First-principles data

At the LDA level, InPt7 (#225) shows a cell volume V (32 atoms) of 482.9 Å³. At the r2SCAN level, Ta5Al3B (P63/mcm) shows a unit cell volume (18 atoms) of 280.6 Å³ and a volume per atom of 15.59 Å³. At the r2SCAN level, Sc3MgB4N2 (R-3m) shows a unit cell volume (hexagonal axes) of 313.8 Å³ and a number of formula units Z of 3. At the PBEsol level, Ca2TaNbO7 (Cm) shows a unit-cell volume of 348.6 Å³ and a number of atoms in the cell of 22. According to r2SCAN+U, Ta2MnBa3O9 (#164) has a volume of the unit cell (15 atoms) of 210.9 Å³. According to SevenNet-0 (machine-learned potential), Pb4HgNi (#97) has a conventional cell volume of 313.1 Å³, a number of atoms in the cell of 12 and a volume per atom of 26.09 Å³. According to r2SCAN, Ti2Ru2Si (P-3m1) has a unit-cell volume (Z = 6) of 417.3 Å³. According to OFR2, MnO (#131) (remark: not the ground state) has a unit cell volume (4 atoms) of 44.34 Å³. According to PBEsol, InGa2Al3Sb6 (P3m1) has a cell volume V of 357.9 Å³, a number of formula units Z of 1 and a volume per atom of 29.82 Å³. According to PBE, PbLi2 (#63) has a cell volume (12 atoms) of 243.5 Å³ and a volume per atom of 20.29 Å³. According to r2SCAN, Ga5InFe2Y8 (#139) has a volume of the conventional unit cell of 730.5 Å³ and a number of atoms in the cell of 32. According to r2SCAN, Pd15Mn4Ti (#123) has a volume of the unit cell of 296.8 Å³, a number of formula units Z of 1 and a volume per atom of 14.84 Å³. According to rev-vdW-DF2, PtPdSe2S2 (Pc) has a volume of the conventional unit cell of 251.9 Å³, a number of atoms in the cell of 12 and a volume per atom of 21.00 Å³. At the PET-OMat-S (machine-learned potential) level, Ta3GeN (#63) shows a unit cell volume of 290.4 Å³ and a number of atoms in the cell of 20. According to r2SCAN, Sn3AgHf5 (#193) has a unit-cell volume (Z = 2) of 376.7 Å³. At the GFN1-xTB (tight binding) level, AlGa2In2N5 (#160) shows a unit cell volume (hexagonal axes) of 366.0 Å³ and a number of formula units Z of 3. According to PBE, tetragonal GaPtMn2 has a unit cell volume of 111.3 Å³ and a number of atoms in the cell of 8. At the LDA level, Pb2VI6 (#12) shows a cell volume V of 659.6 Å³ and a number of atoms in the cell of 18. According to PBE, Ni2PrAsP (#129) has a unit cell volume of 161.1 Å³, a number of atoms in the cell of 10 and a volume per atom of 16.11 Å³. According to PBEsol, B5N2P2As (#160) has a volume of the conventional unit cell (hexagonal axes) of 290.7 Å³, a number of formula units Z of 3 and a volume per atom of 9.692 Å³. According to PET-OMat-S (machine-learned potential), Pb2CaSrTe4 (#10) has a cell volume of 285.6 Å³ and a number of atoms in the cell of 8. According to r2SCAN, V2SnSrO8 (#15) has a unit cell volume (Z = 4) of 712.3 Å³ and a volume per atom of 14.84 Å³. According to r2SCAN, WTa2Bi2K2O12 (#7) has a cell volume of 511.5 Å³, a number of atoms in the cell of 38 and a volume per atom of 13.46 Å³. According to PBEsol, Cu2Ba2SSe2 (#12) has a unit cell volume of 327.1 Å³ and a number of formula units Z of 2. At the r2SCAN level, SnKSe3 (#2) shows a volume of the unit cell of 322.2 Å³ and a number of formula units Z of 2. According to PBE, Si3GeCSn (#8) has a volume of the unit cell (24 atoms) of 463.3 Å³. According to r2SCAN, VWPd (P4/nmm) has a cell volume V of 88.15 Å³ and a number of formula units Z of 2. At the optB88-vdW level, WC-type ZrS (P-6m2) shows a unit-cell volume of 36.26 Å³, a number of atoms in the cell of 2 and a volume per atom of 18.13 Å³. At the r2SCAN+U level, CaFe7O12 (Immm) shows a unit-cell volume of 414.8 Å³ and a number of formula units Z of 2. At the r2SCAN level, GaMoMn2 (#123) shows a cell volume V (4 atoms) of 58.12 Å³. According to LDA, Cd3H4O5 (P-3m1) has a conventional cell volume (12 atoms) of 119.5 Å³. At the PBE level, SnCdSr (#186) shows a volume of the unit cell (Z = 2) of 179.0 Å³.